{"formula": "cubic Ga₅Sc₃O₁₂", "sg": "Ia3̄d, No. 230", "case": "V_Sc defect, in the growth environment that most promotes this defect", "xc": "r2SCAN with HSE06 band edges", "formation energy with Fermi level in mid gap [eV]": 2.00}
{"formula": "HfPd2Cu", "sg": "P4/mmm", "xc": "PBEsol", "volume [Å³/atom]": 15}
{"formula": "monoclinic Au₂Pd₄La₃", "sg": "C2/m, No. 12", "xc": "r2SCAN", "resistivity times mean free path along worst axis [×10⁻¹⁶ Ω m²]": 32.2}
{"formula": "orthorhombic Cu₆Ni₆Sc", "sg": "Immm, No. 71", "xc": "r2SCAN", "interband ε2 (3 eV)": 13, "interband ε2 (5 eV)": 6.7}
{"formula": "trigonal VCa₂O₃", "sg": "P3̄m1, No. 164", "xc": "r2SCAN", "shear modulus [GPa]": 93, "Young's modulus [GPa]": 228}
{"formula": "RbLiPbCl4", "sg": "P21/m", "xc": "r2SCAN+rVV10 shifted to the HSE06 gap", "refractive index at long wavelengths": 1.83, "electronic permittivity": 3.36, "refractive index at 589 nm": 1.88, "birefringence at long wavelengths": 0.066, "birefringence at 589 nm": 0.070, "Abbe number": 27}
{"formula": "tetragonal In₂GeSe", "sg": "I4̄2d, No. 122", "case": "for T = 600 K", "xc": "r2SCAN+rVV10", "lattice thermal conductivity (a) [W/(m K)]": 2.8, "lattice thermal conductivity (b) [W/(m K)]": 2.8, "lattice thermal conductivity (c) [W/(m K)]": 2.7}
{"formula": "BaFe2P2", "sg": "I4/mmm", "xc": "r2SCAN", "sunlight absorbed by an opaque piece [%]": 56, "daylight through a 10 nm film [%]": 26, "mean interband ε2 from 800 to 2500 nm": 12}
{"formula": "film of rhombohedral Ni₃Se₂ (101̄1) on tetragonal MgSb₂O₆ (100)", "xc": "r2SCAN+rVV10", "shortest distance across [Å]": 1.89, "interface dipole [eV]": -1.78}
{"formula": "tetragonal ZnRb₂GeSe₄", "sg": "I4̄2m, No. 121", "case": "(100) biaxial strain, ε = -2%", "xc": "r2SCAN", "lowest optical phonon at the zone centre (negative if imaginary) [cm⁻¹]": 49.77, "mean electronic relative permittivity": 4.978, "long-wavelength refractive index (mean over directions)": 2.231}
{"formula": "hexagonal Sn₆Nb₆Tb", "sg": "P6/mmm, No. 191", "xc": "r2SCAN", "plasma frequency [eV]": 2.21, "rms Fermi velocity [×10⁵ m/s]": 4.71, "resistivity times mean free path [×10⁻¹⁶ Ω m²]": 50.6, "lowest plasma frequency [eV]": 1.92, "highest plasma frequency [eV]": 2.33, "resistivity times mean free path along best axis [×10⁻¹⁶ Ω m²]": 45.6}
{"formula": "triclinic ReHgF₆", "sg": "P1̄, No. 2", "xc": "r2SCAN+rVV10", "formation energy [eV/atom]": -2.0}
{"formula": "Cmcm BaCu4S3(010) on I-42d CuGaS2(110)", "xc": "r2SCAN+rVV10 with HSE06 band edges", "valence offset (film less substrate) [eV]": 0.330, "conduction offset (film less substrate) [eV]": -0.987}
{"formula": "zuktamrurite (FeP₂)", "case": "V_Fe defect, in the growth environment that most promotes this defect", "xc": "r2SCAN with HSE06 band edges", "remark": "further charges may be stable", "formation energy with Fermi level in mid gap [eV]": 2.57}
{"formula": "orthorhombic Ni₃CuO₄", "sg": "Cmmm, No. 65", "xc": "r2SCAN+U", "hole mass (along b) [m_e]": 0.54, "hole mass (along c) [m_e]": 2.1, "hole mass (along a) [m_e]": 2.3}
{"formula": "tetragonal Sn₄S₅", "sg": "I4/m, No. 87", "case": "(110) biaxial strain, ε = -1.2%", "xc": "r2SCAN+D3(BJ)", "density of states within about 0.2 eV of the Fermi level [states/eV per atom]": 0.364, "energy relative to the unstrained cell [meV/atom]": 2.357, "mean in-plane stress, positive in tension [GPa]": -1.336}
{"formula": "Li4Y5Tl4", "sg": "I4/m", "xc": "r2SCAN", "electrons per atom (filled shells, Y 4d)": 1.9, "band centre from the Fermi level (filled shells, Y 4d) [eV]": -1.43, "electrons per atom (filled shells, Tl 6s)": 1.4, "band centre from the Fermi level (filled shells, Tl 6s) [eV]": -6.85, "electrons per atom (filled shells, Tl 6p)": 2.8, "band centre from the Fermi level (filled shells, Tl 6p) [eV]": -1.42}
{"formula": "monoclinic IrPdO₄", "sg": "P2/m, No. 10", "xc": "r2SCAN", "sizes of spin moments (with spin-orbit coupling, Ir) [μB]": 0.37}
{"formula": "orthorhombic Pb₄SSe₃", "sg": "Cmmm, No. 65", "xc": "PBEsol", "volume [Å³/atom]": 28}
{"formula": "tetragonal AlGaSb₂", "sg": "I4̄2d, No. 122", "case": "hole-type charge carriers", "xc": "r2SCAN + SOC", "remark": "The undoped crystal's own electrons and holes change the coefficient by 10 μV/K or more up to 10¹⁸ per cm³ at 900 K, and the second set's often at heavier doping and lower temperature too. Those values hang on the gap, and on giving electrons and holes the same relaxation time. r2SCAN usually makes a gap too narrow. HSE06 gives these bands a gap of 1.23 eV", "Seebeck coefficient at 600 K (doping 1e+18 per cm³) [μV/K]": 507, "Seebeck coefficient at 600 K (doping 1e+19 per cm³) [μV/K]": 312, "Seebeck coefficient at 600 K (doping 1e+20 per cm³) [μV/K]": 142, "Seebeck coefficient at 600 K (doping 1e+21 per cm³) [μV/K]": 54}
{"formula": "Dy/InGaP₂ (001) contact", "xc": "r2SCAN", "interface energy [J/m²]": -3.64}
{"formula": "monoclinic Ga₉Rh₂", "sg": "Pc, No. 7", "xc": "PBEsol", "resistivity at 300 K [μΩ cm]": 67}
{"formula": "monoclinic AcCsSeS", "sg": "P2/m, No. 10", "xc": "PBEsol", "volume [Å³/atom]": 36}
{"formula": "trigonal TaBaTeO₆", "sg": "P3̄1c, No. 163", "xc": "r2SCAN", "states at the Fermi level per eV per atom of its element (Ba 5d)": 0.038, "states at the Fermi level per eV per atom of its element (Ta 5d)": 0.35, "states at the Fermi level per eV per atom of its element (Te 5s)": 0.66, "states at the Fermi level per eV per atom of its element (Te 5p)": 0.022, "states at the Fermi level per eV per atom of its element (O 2p)": 0.19}